First-principles data

When monoclinic Ag1 B1 O2 (Cc) is calculated with a photodiode's simulation (drift-diffusion, with HSE06's gap and AMSET on r2SCAN's bands), the photodetector bandwidth is 0.57 GHz, the efficiency-bandwidth product is 0.36 GHz, the saturation photocurrent density is 87.4 A/cm² and the quantum efficiency under 355 nm illumination is 63 %.